{"formula": "delafossite copper scandium oxide", "sg": "R-3m", "xc": "r²SCAN", "cell volume (hexagonal axes, 12 atoms) [Å³]": 152.5}
{"formula": "C5H5CoN5O3", "sg": "P-1", "xc": "r2SCAN+rVV10", "conventional cell volume [Å³]": 360.2, "number of atoms in the cell": 38}
{"formula": "alpha-N", "sg": "Pa-3", "xc": "rev-vdW-DF2", "remark": "doubtful: two programs disagree under rev-vdW-DF2", "cell volume V [Å³]": 174.4, "number of atoms in the cell": 8}
{"formula": "AlGaS3", "sg": "R-3", "xc": "MACE-MPA-0 (machine-learned potential)", "unit-cell volume (hexagonal axes) [Å³]": 547.9, "number of atoms in the cell": 30, "volume per atom [Å³]": 18.26}